{"compound": "orthorhombic BaAu3", "space_group": "#47", "method": "r²SCAN", "N_5d(E_F) of Ba in states/(eV·Ba atom)": 0.26, "N_5d(E_F) of Au in states/(eV·Au atom)": 0.042}
{"compound": "perovskite CoInO3", "space_group": "#62", "system": "no spin", "method": "r²SCAN+U", "density ρ [g/cm3]": 7.52}
{"compound": "MnO2", "space_group": "Pbcn", "method": "r²SCAN+U", "magnitude of the O quadrupole coupling constant [MHz]": 6.60, "highest pure quadrupole resonance frequency of oxygen [MHz]": 1.95}
{"compound": "FeCr2O4", "space_group": "Cmcm", "method": "r²SCAN+U", "electron band mass [mₑ]": 1.70}